crystal  system  functional  out-of-plane strain ε_⊥ for the (11-20) orientation [%]
Ti2GaC MAX phase  (11-20)-plane biaxial strain: -1.5%  r²SCAN  0.708